DFT results

InAl<sub>4</sub>Sb<sub>5</sub> (space group Imm2) by r2SCAN+rVV10 and r2SCAN => wavenumber ν̃ of the most intense IR line 311 cm^-1, intensity of the strongest infrared line 631 km/mol, total infrared intensity 2068 km/mol, maximum polar-mode LO frequency ω<sub>LO</sub> 330 cm^-1
SrGaH<sub>5</sub> (space group Pnma) by r²SCAN => wavenumber ν̃ of the most intense IR line 531 cm^-1, intensity of the strongest infrared line 1257 km/mol, total infrared intensity 9562 km/mol, maximum polar-mode LO frequency ω<sub>LO</sub> 1933 cm^-1
TiFeRhAl (space group F-43m) by r²SCAN => wavenumber ν̃ of the most intense IR line 273 cm^-1, intensity of the strongest infrared line 3557 km/mol, total infrared intensity 4351 km/mol, maximum polar-mode LO frequency ω<sub>LO</sub> 359 cm^-1
LiCrW<sub>2</sub>O<sub>8</sub> (space group C2/c) by r2SCAN+U and HSE06 => wavenumber ν̃ of the most intense IR line 757 cm^-1, intensity of the strongest infrared line 2661 km/mol, total infrared intensity 14027 km/mol, maximum polar-mode LO frequency ω<sub>LO</sub> 938 cm^-1
Y<sub>3</sub>Au<sub>3</sub>Bi<sub>4</sub> (space group I-43d) by r2SCAN+rVV10 and r2SCAN => wavenumber ν̃ of the most intense IR line 125 cm^-1, intensity of the strongest infrared line 1286 km/mol, total infrared intensity 1511 km/mol, maximum polar-mode LO frequency ω<sub>LO</sub> 151 cm^-1
Ba<sub>2</sub>LuBiO<sub>6</sub> (space group R-3) by r²SCAN => wavenumber ν̃ of the most intense IR line 555 cm^-1, intensity of the strongest infrared line 2129 km/mol, total infrared intensity 8192 km/mol, maximum polar-mode LO frequency ω<sub>LO</sub> 647 cm^-1
Ba<sub>4</sub>RhSbO<sub>8</sub> (space group Cmmm) by r²SCAN => wavenumber ν̃ of the most intense IR line 593 cm^-1, intensity of the strongest infrared line 1725 km/mol, total infrared intensity 11050 km/mol, maximum polar-mode LO frequency ω<sub>LO</sub> 691 cm^-1
SrIn<sub>2</sub>P<sub>2</sub> (space group P6<sub>3</sub>/mmc) by r2SCAN+rVV10 and r2SCAN => wavenumber ν̃ of the most intense IR line 262 cm^-1, intensity of the strongest infrared line 1691 km/mol, total infrared intensity 2564 km/mol, maximum polar-mode LO frequency ω<sub>LO</sub> 320 cm^-1
W2SeS3 (space group Pm) by r2SCAN+rVV10 and r2SCAN => wavenumber ν̃ of the most intense IR line 367 cm^-1, intensity of the strongest infrared line 8.02 km/mol, total infrared intensity 30.2 km/mol, maximum polar-mode LO frequency ω<sub>LO</sub> 429 cm^-1
foordite (tin niobate) by r²SCAN => wavenumber ν̃ of the most intense IR line 499 cm^-1, intensity of the strongest infrared line 3413 km/mol, total infrared intensity 17807 km/mol, maximum polar-mode LO frequency ω<sub>LO</sub> 902 cm^-1
Li<sub>4</sub>SrN<sub>2</sub> (space group I4<sub>1</sub>/amd) by r²SCAN => wavenumber ν̃ of the most intense IR line 346 cm^-1, intensity of the strongest infrared line 1198 km/mol, total infrared intensity 4309 km/mol, maximum polar-mode LO frequency ω<sub>LO</sub> 754 cm^-1
LiGe2N3 (space group Cmc21) by r²SCAN => wavenumber ν̃ of the most intense IR line 665 cm^-1, intensity of the strongest infrared line 1053 km/mol, total infrared intensity 5433 km/mol, maximum polar-mode LO frequency ω<sub>LO</sub> 957 cm^-1